DFT results

1. Sr2AsBr (R-3m): r²SCAN+rVV10 energy of formation -1.8 eV per atom
2. InAlSiS4 (I-4): r2SCAN meta-GGA energy of formation -0.9 eV per atom
3. BeSnF4 (Pmn21): DFT (PBEsol) energy of formation -2.7 eV per atom
4. CdAu2O4 (I41/a): r2SCAN meta-GGA energy of formation -0.6 eV per atom
5. CeRu5Al4 (R-3m): r2SCAN meta-GGA energy of formation -0.6 eV per atom
6. Na2CaTeI2 (I4/mmm): r²SCAN+rVV10 energy of formation -1.6 eV per atom
7. Mn2TiRuO6 (R3): HSE06 hybrid DFT energy of formation -2.1 eV per atom
8. TiTaSi2 (P4/mmm): MACE-MPA-0 (machine-learned potential) energy of formation -0.3 eV per atom
9. Li6Cu8Cd15 (R-3m): DFT-LDA energy of formation -0.1 eV per atom
10. CsLiZn3Se4 (R3m): r2SCAN meta-GGA energy of formation -1.0 eV per atom
11. Pr2ONI (I-4m2): r2SCAN meta-GGA energy of formation -2.3 eV per atom
12. Cs2HgSnTe4 (I-42m): r²SCAN+rVV10 energy of formation -0.7 eV per atom
13. SnP2S6 (C2): r²SCAN+rVV10 energy of formation -0.3 eV per atom
14. MgNi6CdN2 (Fm-3m): r2SCAN meta-GGA energy of formation -0.1 eV per atom
15. K5Tl(IO3)6 (P3): r2SCAN meta-GGA energy of formation -1.0 eV per atom
16. Fe2OCl4 (C2/m): r²SCAN+U energy of formation -1.1 eV per atom
17. Pd2GeAs (P-6m2): r2SCAN meta-GGA energy of formation -0.3 eV per atom
18. nickel niobate (Pbcn): r²SCAN+U energy of formation -2.6 eV per atom
19. La2CuGe6 (Amm2): r2SCAN meta-GGA energy of formation -0.5 eV per atom
20. RaBa3Ta2O9 (P-3c1): r²SCAN+rVV10 energy of formation -3.2 eV per atom
21. LiInBi (F-43m): r2SCAN meta-GGA energy of formation -0.2 eV per atom
22. Cu2Sb-type MnZnSb: DFT (PBE) energy of formation 0.0 eV per atom
23. Cs2Se (Pnma): r²SCAN+rVV10 energy of formation -1.3 eV per atom
24. ScCuH (P4/nmm): DFT (PBEsol) energy of formation -0.5 eV per atom
25. CaLa2ThAs4 (P4/mmm): r2SCAN meta-GGA energy of formation -1.7 eV per atom
26. Tl6SeI4 (P4/mnc): r²SCAN+rVV10 energy of formation -0.7 eV per atom [lab value: formation enthalpy = -609.7 kJ/mol (298 K, EMF)]
27. HgCd2Br6 (P-31m): r²SCAN+rVV10 energy of formation -0.9 eV per atom
28. Eu2InC (Cmcm): r2SCAN meta-GGA energy of formation -0.1 eV per atom
29. Li2PtTe (P63/mmc): r²SCAN+rVV10 energy of formation -0.7 eV per atom
30. Ti2In5 (P4/mbm): r2SCAN meta-GGA energy of formation -0.3 eV per atom
31. MgCd2MoO6 (C2/m): r2SCAN meta-GGA energy of formation -1.9 eV per atom
32. Ni3HgN (Pm-3m): r2SCAN meta-GGA energy of formation 0.0 eV per atom